Calculated properties

Calculations on monoclinic Ba4PbSeI2 in P2/m with optB88-vdW yield a volume of the unit cell of 351.8 Å³ and a number of formula units Z of 1. Calculations on ReMn2Ga in Fm-3m with DFT (PBEsol) yield a volume of the unit cell of 193.6 Å³ and a number of formula units Z of 4. With PBE+D3, we obtain for CuInTe2 in I-42d a volume of the unit cell (Z = 4) of 487.5 Å³. With r2SCAN+rVV10, we obtain for monoclinic Mn2SnS6 in C2/m a volume of the unit cell (Z = 2) of 358.9 Å³. Calculations on tetragonal Y2CdS4 in I-42d with PET-OMAD-S (machine-learned potential) yield a volume of the unit cell (28 atoms) of 658.4 Å³. Calculations on tetragonal TaNi4P2 in P4_2/mnm with MACE-MPA-0 (machine-learned potential) yield a volume of the unit cell (14 atoms) of 166.3 Å³. Calculations on X2-scandium oxyorthosilicate with PET-MAD-S 1.6+D3(BJ) (machine-learned potential) yield a volume of the unit cell of 741.4 Å³ and a number of atoms in the cell of 64. With DFT (PBEsol), we obtain for PbSrTi2O6 in P4/mmm a volume of the unit cell (Z = 1) of 119.7 Å³. Calculations on rhombohedral FrRhF6 in R-3 with DFT (PBEsol) yield a volume of the unit cell (hexagonal axes) of 444.2 Å³ and a number of formula units Z of 3. Calculations on orthorhombic LaAu3Al2 in Cmcm with r2SCAN meta-GGA yield a volume of the unit cell (Z = 4) of 491.3 Å³. Calculations on tetragonal ThNp3O4Se4 in I4mm with MACE-MPA-0 (machine-learned potential) yield a volume of the unit cell of 433.9 Å³ and a number of atoms in the cell of 24. Calculations on monoclinic NaTiVS4 in Cm with r2SCAN meta-GGA yield a volume of the unit cell (14 atoms) of 283.9 Å³. Calculations on monoclinic InNp2F8 in C2/m with r2SCAN meta-GGA yield a volume of the unit cell (22 atoms) of 348.3 Å³. Calculations on orthorhombic VNi3RuSi3 in I2_12_12_1 with PET-OMat-S (machine-learned potential) yield a volume of the unit cell (32 atoms) of 380.2 Å³. With HSE06 hybrid DFT, we obtain for N-Nb2O5 in C2/m a volume of the unit cell of 1567 Å³ and a number of atoms in the cell of 112. Calculations on tetragonal Y2Ni2Pt5Cu in P4/mbm with r2SCAN meta-GGA yield a volume of the unit cell of 322.6 Å³ and a number of atoms in the cell of 20. Calculations on LuAuS2 in P63/mmc with r2SCAN meta-GGA yield a volume of the unit cell of 200.6 Å³ and a number of formula units Z of 2. Calculations on tetragonal TaPd in P4/mmm with r2SCAN meta-GGA yield a volume of the unit cell (Z = 1) of 32.22 Å³ and a volume per atom of 16.11 Å³. Calculations on monoclinic NaLiZnSeS in Cm with PET-OMAD-S+D3(BJ) (machine-learned potential) yield a volume of the unit cell (20 atoms) of 363.3 Å³. Calculations on orthorhombic La4RuCuAu2 in Pmm2 with r2SCAN+SOC yield a volume of the unit cell of 208.6 Å³, a number of atoms in the cell of 8 and a volume per atom of 26.08 Å³. With PET-OMAD-S (machine-learned potential), we obtain for Zn2Pt5Cu in I4/mmm a volume of the unit cell of 225.9 Å³ and a number of atoms in the cell of 16. With EAM (force field), we obtain for cubic Fe3Au in Pm-3m a volume of the unit cell of 51.74 Å³, a number of atoms in the cell of 4 and a volume per atom of 12.93 Å³. With DFT (PBEsol), we obtain for monoclinic HfZrCo2Zn in C2 a volume of the unit cell (Z = 2) of 151.1 Å³. Calculations on orthorhombic Ta6HfC7 in Immm with PET-OMAD-S (machine-learned potential) yield a volume of the unit cell (Z = 2) of 310.6 Å³ and a volume per atom of 11.09 Å³. With DFT (PBEsol), we obtain for orthorhombic Ti2NbGe2Si4 in C222 a volume of the unit cell of 261.7 Å³ and a number of atoms in the cell of 18. With r2SCAN meta-GGA, we obtain for bcc iron (remark: doubtful) a volume of the unit cell (2 atoms) of 23.51 Å³. Calculations on tetragonal Mn2CoAu in P4/mmm with r2SCAN meta-GGA yield a volume of the unit cell of 56.96 Å³ and a number of formula units Z of 1. Calculations on tetragonal Mg2SSe in P-4m2 with RPBE+D3 yield a volume of the unit cell of 96.70 Å³ and a number of formula units Z of 1. With PBEsol+D3(BJ)+SOC, we obtain for NaCl-type calcium telluride a volume of the unit cell of 238.2 Å³ and a number of formula units Z of 4. With DFT (PBE), we obtain for orthorhombic K4BiAsO5 in Amm2 a volume of the unit cell of 498.2 Å³ and a number of formula units Z of 2. With r2SCAN+rVV10, we obtain for trigonal VSn4S8Se2 in P3m1 a volume of the unit cell (Z = 1) of 340.9 Å³. With PET-OMat-S (machine-learned potential), we obtain for orthorhombic Co2Pd2Pt3 in Imm2 a volume of the unit cell of 201.1 Å³, a number of formula units Z of 2 and a volume per atom of 14.37 Å³.